Calculated properties

Task: estimate the r²SCAN+rVV10 result for SrIn₂Bi (P4/mmm, no. 123) (remark: metallic, and in good metals electrons carry most of the heat).
Answer: bulk modulus divided by modulus of rigidity 2.14, longitudinal sound velocity 2.89 km/s, transverse elastic wave velocity vt 1.55 km/s, Debye velocity 1.73 km/s, θD 167 K and minimum lattice thermal conductivity 0.35 W/(m K)

Q: What does DFT (r2SCAN) give for NiCuZn₆ (I4/mmm, no. 139) (remark: metallic, and in good metals electrons carry most of the heat)?
A: The bulk modulus divided by modulus of rigidity is 3.26, the longitudinal sound velocity is 4.49 km/s, the transverse elastic wave velocity vt is 2.10 km/s, the Debye velocity is 2.36 km/s, the θD is 299 K and the minimum lattice thermal conductivity is 0.87 W/(m K).

Q: What does DFT (r2SCAN) give for RbBO₂ (rubidium metaborate) (R-3c, no. 167)?
A: The bulk modulus divided by modulus of rigidity is 2.64, the longitudinal sound velocity is 3.85 km/s, the transverse elastic wave velocity vt is 1.93 km/s, the Debye velocity is 2.17 km/s, the θD is 256 K and the minimum lattice thermal conductivity is 0.67 W/(m K).

Task: estimate the r²SCAN+U result for CrF2 (P21/c).
Answer: bulk modulus divided by modulus of rigidity 3.08, longitudinal sound velocity 4.97 km/s, transverse elastic wave velocity vt 2.37 km/s, Debye velocity 2.66 km/s, θD 337 K and minimum lattice thermal conductivity 0.97 W/(m K)

Q: What does DFT (r2SCAN) give for Mg₅Zr₇ (Cm, no. 8) (remark: metallic, and in good metals electrons carry most of the heat)?
A: The bulk modulus divided by modulus of rigidity is 2.16, the longitudinal sound velocity is 4.83 km/s, the transverse elastic wave velocity vt is 2.58 km/s, the Debye velocity is 2.89 km/s, the θD is 303 K and the minimum lattice thermal conductivity is 0.69 W/(m K).

Task: estimate the DFT (r2SCAN) result for Ca₂NiRhN₂ (Pmmm, no. 47) (remark: metallic, and in good metals electrons carry most of the heat).
Answer: bulk modulus divided by modulus of rigidity 2.05, longitudinal sound velocity 6.32 km/s, transverse elastic wave velocity vt 3.43 km/s, Debye velocity 3.83 km/s, θD 458 K and minimum lattice thermal conductivity 1.2 W/(m K)

Task: estimate the DFT (r2SCAN) result for ordered CaGa₀.₅Al₁.₅ (R-3m, no. 166) (remark: metallic, and in good metals electrons carry most of the heat).
Answer: bulk modulus divided by modulus of rigidity 1.33, longitudinal sound velocity 6.27 km/s, transverse elastic wave velocity vt 3.84 km/s, Debye velocity 4.24 km/s, θD 459 K and minimum lattice thermal conductivity 1.0 W/(m K)

Q: What does DFT (r2SCAN) give for AgNbTeO₆ (P-31c, no. 163)?
A: The bulk modulus divided by modulus of rigidity is 3.59, the longitudinal sound velocity is 4.36 km/s, the transverse elastic wave velocity vt is 1.97 km/s, the Debye velocity is 2.22 km/s, the θD is 276 K and the minimum lattice thermal conductivity is 0.81 W/(m K).